DFT results

Crystal & Symmetry & Case & Theory & Adsorption energy of OH by HSE06+D4 [eV] \\
\hline
ordered inverse spinel Zn₂SnO₄ & #91 & (001)-oriented surface, slab: large & the study of adsorption in HSE06+D4 (starting from r2SCAN's structures) & 1.66 \\